DFT results

With DFT (r2SCAN), we obtain for MgSiAs2O8 [Amm2] a cell volume V (Z = 2) of 268.2 Å³.

Calculations on RbKGaF5 [Pmmm] with DFT (PBEsol) yield a unit cell volume (Z = 1) of 142.8 Å³.

With r2SCANh, we obtain for La₇Cu₈RhO₁₆ [P1̄] a conventional cell volume (64 atoms) of 1095 Å³.

Calculations on SrBiO2Br [Cmcm] with rev-vdW-DF2 yield a unit cell volume of 422.2 Å³ and a number of atoms in the cell of 20.

With MACE-MPA-0 (machine-learned potential), we obtain for Ba₂ZrSnO₆ [P4/mmm] a unit cell volume of 150.5 Å³ and a number of formula units Z of 1.

With r2SCAN+rVV10, we obtain for Tl₂Nb₄O₁₁ [C2/m] a cell volume V (68 atoms) of 1050 Å³ and a volume per atom of 15.44 Å³.

With LDA+SOC, we obtain for 1T-TaTe₂ [P3̄m1] a volume of the conventional unit cell of 75.57 Å³, a number of atoms in the cell of 3 and a volume per atom of 25.19 Å³.

With PET-OMat-S (machine-learned potential), we obtain for CrTaN2 [R-3m] a unit cell volume (hexagonal axes, Z = 3) of 115.9 Å³ and a volume per atom of 9.661 Å³.

With optB88-vdW, we obtain for D022 TaAl3 [I4/mmm] a volume of the unit cell of 127.3 Å³, a number of formula units Z of 2 and a volume per atom of 15.91 Å³.

With DFT (r2SCAN), we obtain for TlSe-type TlInS₂ [I4/mcm] a volume of the unit cell (Z = 4) of 418.3 Å³.

Calculations on ordered CdSe₀.₅Te₀.₅ [I4̄2d] with DFT (PBEsol) yield a volume of the unit cell (16 atoms) of 497.4 Å³.

Calculations on La₃LuO₆ [P3m1] with DFT-LDA yield a cell volume V (Z = 1) of 147.2 Å³.